Simulation summary

Q: What does r²SCAN give for the (110) surface plane of Zn₂Ge₃O₈ (P4₃32) (outermost layer half a layer of Ge₄O₄, subsurface 2 O, from the bulk band edges)?
A: The surface ionization potential (IP) is 7.68 eV.

Task: estimate the r2SCAN+rVV10 result for the (112̄0) surface plane of KNbSe₂ (R3m).
Answer: surface ionization potential (IP) 2.90 eV

Q: What does HSE give for the (100) surface of FeSnF4 (P-1) (ending in F over Fe, from the bulk band edges)?
A: The surface ionization potential (IP) is 5.53 eV.

Q: What does HSE give for the (100) surface plane of SnB₄S₇ (Pmn2₁) (outermost layer BS₂, subsurface S, from the bulk band edges)?
A: The surface ionization potential (IP) is 6.20 eV.

Q: What does TASK give for a 2D sheet of nickel(IV) oxide (two layers, parallel, O over a deeper O)?
A: The ionization potential (IP) is 8.51 eV.

Q: What does r2SCAN+rVV10 give for the (021) surface plane of montroydite (mercury oxide) (Pnma) (outermost layer O, subsurface 2 Hg, from the bulk band edges)?
A: The surface ionization potential (IP) is 6.17 eV.

Q: What does HSE give for the (11-20) surface of Lu2Te3 (R-3) (14.6 Å film)?
A: The surface ionization potential (IP) is 6.12 eV.

Task: estimate the r2SCAN+rVV10 result for the (0001) surface plane of 2Ha-tantalum(IV) selenide (outermost layer Se, subsurface Ta, from the bulk band edges).
Answer: surface ionization potential (IP) 5.69 eV

Q: What does r2SCAN+rVV10 give for the (111) surface plane of (CO₂)(TeF₆) (Cmmm)?
A: The surface ionization potential (IP) is 9.31 eV.

Q: What does r²SCAN give for the (100) surface of HgZnS2 (P-4m2) (ending in HgS over ZnS, from the bulk band edges)?
A: The surface ionization potential (IP) is 6.08 eV.

Q: What does HSE give for the (010) surface of Cu3Cr4(PO4)6 (P-1) (ending in O over CrO2, from the bulk band edges)?
A: The surface ionization potential (IP) is 7.95 eV.

Q: What does r²SCAN give for the (010) surface plane of La₂HfO₅ (P2₁/c)?
A: The surface ionization potential (IP) is 5.78 eV.